Calculated properties

Formula & Symmetry & Case & Theory & Result \\
\hline
HfZr3P4 & P3m1 & - & DFT (r2SCAN) & shear modulus 86.5 GPa; Young's modulus 216 GPa; Poisson's ratio 0.25; density 6.45 g/cm^3; bulk modulus under hydrostatic loading 144 GPa; Ranganathan–Ostoja-Starzewski anisotropy index 0.58 \\
trigonal Ce2PI2 & #164 & - & r2SCAN+rVV10 & Js 0.15 T; spin polarization at the Fermi level 28 % \\
tetragonal ZrS & #109 & Sn_Zr defect, 1-in-18 replacement & MACE-MPA-0 (machine-learned potential) & substitutional energy 3.1 eV \\
CsMnO4 & Pnma & - & DFT (r2SCAN) & rate of change of the top mode's frequency with pressure 2.9 cm-1/GPa; Grüneisen parameter γi of the highest-wavenumber mode 0.05; min. Grüneisen γ (modes ≥ 50 cm-1) -0.01; bulk modulus B 16 GPa \\